DFT results

MgNi₃Ag₂ (P3̄m1, trigonal), in the unit cell of MgPd₃Ag₂; r2SCAN meta-GGA; lowest optical phonon at the zone centre (negative if imaginary) 58.78 cm⁻¹
SrBi2S4 (R-3m); mBEEF; mean electron effective mass 0.35 electron masses
BaRu₂Ge₂ (Fddd, orthorhombic); HSE06+SOC; undoped carriers of each sign (300 K) 2.6e+20 per cm³; undoped carriers of each sign (600 K) 3.5e+20 per cm³; undoped carriers of each sign (900 K) 4.8e+20 per cm³
TiNbZnSn (Pmmm, orthorhombic); r2SCAN meta-GGA; plasma frequency 4.63 eV; rms Fermi velocity 5.50 ×10⁵ m/s; resistivity times mean free path 13.2 ×10⁻¹⁶ Ω m²; lowest plasma frequency 4.36 eV; highest plasma frequency 4.79 eV; resistivity times mean free path along best axis 12.7 ×10⁻¹⁶ Ω m²
Rb₃DyTm₂O₆ (C2/m, monoclinic); r2SCAN meta-GGA; mean electron effective mass 0.58 electron masses
Cs2IrBr4Cl2 (I4/mmm), at 300 K; r2SCAN+rVV10; frequency below which heat is carried in 100 nm grains (50%) 27 cm-1; frequency below which heat is carried in 100 nm grains (90%) 61 cm-1
CsMo3Br3Cl4 (P-31c); r2SCAN+U+rVV10 shifted to the HSE06 gap; refractive index at long wavelengths 2.21; electronic permittivity 4.87; refractive index at 589 nm 2.33; birefringence at long wavelengths 0.025; birefringence at 589 nm 0.031; Abbe number 13
Pt3Ga2Si4 (C2/m), (40-1) surface; r2SCAN meta-GGA; work function 4.87 eV
BiMnO2Cl (P21/m); r2SCAN+U+rVV10; net magnetic moment 0.00 μB per atom
Ti₂V₃B₆ (Cmmm, orthorhombic); r2SCAN meta-GGA; absorption of a small sphere in water (400 to 700 nm) 12 μm²/μm³; absorption of a small sphere in water (700 to 1350 nm) 5.0 μm²/μm³
AcCr₄Am₃O₁₂ (Pm, monoclinic); r2SCAN+U; field gradient Vzz (Ac) 29.1 ×10²¹ V/m²; field gradient's asymmetry (Ac) 0.05
InGaAl5P7 (R3m), +1% biaxial strain in the (0001) plane; DFT (PBEsol); mean electron effective mass 0.34 electron masses
Hf₃Zr₂Sb₂ (C2/m, monoclinic); r2SCAN meta-GGA; reflectance (450 nm) 47 %; reflectance (550 nm) 48 %; reflectance (633 nm) 50 %; reflectance (650 nm) 50 %
Si₀.₀₆₂₅Ge₀.₉₃₇₅/GaAs heterojunction on GaAs(110); HSE06+SOC; hole barrier from the first layer into the second 0.537 eV; calculated first layer's gap 0.736 eV; calculated second layer's gap 1.304 eV
zinc-blende indium monoantimonide (F4̄3m, cubic), V_In, defect formation energy minimized over growth conditions; r2SCAN+rVV10 with HSE06 band edges (remark: further charges may be stable); formation energy with Fermi level in mid gap 1.98 eV
C₅H₃ClN₆Pd (C2/c, monoclinic); r2SCAN+rVV10; energy above hull 294 meV/atom; cohesive energy 4.94 eV/atom; density 2.63 g/cm³
TaWMo2S8 (P3m1), on the lattice of TaWV2S8; r2SCAN+D3(BJ); lowest optical phonon at the zone centre (negative if imaginary) 19.49 cm⁻¹
CrTiTe₄ (P2/m, monoclinic); r2SCAN+rVV10; elastic constant (C46) 0.1 GPa
YCu₂Sn₂ (P4/nmm, tetragonal), (001)-plane biaxial strain: +2%, cell clamped out of plane; r2SCAN meta-GGA; mean distance to the nearest neighbour 2.722 Å; shortest distance from Sn to its first shell of neighbours 2.509 Å; longest distance from Sn to its first shell of neighbours 2.664 Å
kagome FeSn (P6/mmm); r2SCAN meta-GGA; net magnetic moment 1.20 μB per atom
TaZn₃ (Pm3̄m, cubic), (1 1 0) surface; DFT (PBEsol); surface energy 2.31 J/m²
Ca₈AuSb₅ (I4̄, tetragonal); r2SCAN+rVV10; bulk over shear modulus 1.76; longitudinal sound speed 4.03 km/s; transverse sound speed 2.29 km/s; mean sound speed 2.54 km/s; Debye temperature 245 K; minimum lattice thermal conductivity 0.50 W/(m K)
tetragonal BaCu₂O₂(100)/tetragonal SrCu₂O₂(100) interface; r2SCAN+rVV10; work of separation 1.70 J/m²; shortest distance across 1.83 Å; interface dipole -0.724 eV
C₄H₁₀N₁₂O₂ (Cc, monoclinic); r2SCAN+rVV10; calculated band gap 2.99 eV
PbIn2F4 (I4/mmm); r2SCAN+rVV10; formation energy -2.16 eV per atom
Co3InSnS2 (R-3m), Co vacancy; r2SCAN with HSE06 band edges (remark: further charges may be stable); zero phonon line (hole capture at charge -1) 0.40 eV; relaxation energy (hole capture at charge -1) 0.12 eV; mean phonon energy (hole capture at charge -1) 24 meV; lower bound on the Huang Rhys factor (hole capture at charge -1) 4.8; classical barrier to nonradiative capture (hole capture at charge -1) 0.17 eV; emission peak if radiative (hole capture at charge -1) 0.28 eV
Ba₂NiIrIn₄ (Amm2, orthorhombic); r2SCAN meta-GGA; interband ε2 (3 eV) 11; interband ε2 (5 eV) 5.5
Ag₃Cu₃P₂S₈ (P1, triclinic), Cl_S, at (0.4, 0.5, 0.78) on Wyckoff site 1a, growth optimized to form this defect; r2SCAN with HSE06 band edges; formation energy with Fermi level in mid gap 1.25 eV
La2ScVS6 (P21/c); r2SCAN meta-GGA; energy above hull 14 meV/atom; cohesive energy 5.55 eV/atom; density 4.30 g/cm³
Ni₃Au₂CuSn₆ (P3̄1m, trigonal), (112̄0) surface, 10.6 Å thick film; DFT (PBEsol); density of states within about 0.2 eV of the Fermi level 0.581 states/eV per atom
Mg₂SeTe (P4/mmm, tetragonal); r2SCAN meta-GGA; lowest optical phonon at the zone centre (negative if imaginary) 37.23 cm⁻¹
Ag2HgSnS3Se (Cm), +2% uniaxial strain along [010]; PET-MAD-S 1.6 (machine-learned potential); lowest optical phonon at the zone centre (negative if imaginary) 20.48 cm⁻¹